CdDy2S4 in Fd-3m was studied in r2SCAN+rVV10, where its E(VB) − E(VB−1) equals 0.00 eV. Within r2SCAN, Ti4AuInN2 in P-6m2 is found to have a plasma energy of 3.25 eV, a root-mean-square Fermi velocity of 3.25 ×10⁵ m/s, a product of resistivity and mean free path of 16.6 ×10⁻¹⁶ Ω m², a minimum unscreened plasma frequency of 2.56 eV, an ω_p,max of 3.55 eV and a ρ × λ (best axis) of 13.4 ×10⁻¹⁶ Ω m². Sr2Mg5Zn12 in R-3m was studied in r2SCAN, where its average Bader charge of Sr equals 1.33 e, its average Bader charge of Mg equals 1.41 e and its average Bader charge of Zn equals -0.80 e. Within r2SCAN, a neutral Al-on-Y antisite (next to 5 Al, 6 Y and 4 Zn) in Y3Zn2Al3 in Cmcm (48-atom cell, from the pure elements) is found to have an E_form of 1.31 eV. ScCa2SbO6 in P21/m was studied in r2SCAN, where its band gap pressure coefficient equals 35.5 meV/GPa, its calculated slope of E_g versus the natural logarithm of volume equals -5.64 eV, its calculated rate of change of the minimum vertical gap with the natural logarithm of volume equals -5.81 eV and its bulk modulus (K) equals 159 GPa. Within r2SCAN, Ga2Co5Mn in I4/mmm is found to have an absorption cross section per unit volume of a small sphere in water from 400 to 700 nm of 17 μm²/μm³ and an absorption cross section per unit volume of a small sphere in water from 700 to 1350 nm of 4.8 μm²/μm³. A tantalum–oxygen defect pair (Ta_Zr–O_i) in monoclinic ZrO2 was studied in r2SCAN (remark: Ta_Zr–O_i(+1) is lower with its parts further apart), where its pairing energy (positive means attraction) for Ta_Zr^+ + O_i^0 -> (Ta_Zr–O_i)^+ equals -0.19 eV. Within r2SCAN+rVV10, Fm-3m LaBi(100) on R3m Ga3PO7(11-20) is found to have a shortest film–substrate distance of 2.28 Å. Within r2SCAN, AuPd2Te6 in P-31m (ε_biax = +2.4% in the (0001) plane) is found to have a volume of 25.9 Å³/atom. Within HSE06, Dy2O2CN2 in P-3m1 (remark: 4f levels left out) is found to have a calculated lowest direct bandgap of 5.18 eV. Within r2SCAN+rVV10, La5TlTe4 in I4/m is found to have an interband imaginary permittivity ε″ at 3 eV of 4.3 and an interband imaginary permittivity ε″ at 5 eV of 7.5. SrSb2Te8Se2 in C2221 was studied in HSEsol, where its volume equals 33.6 Å³/atom.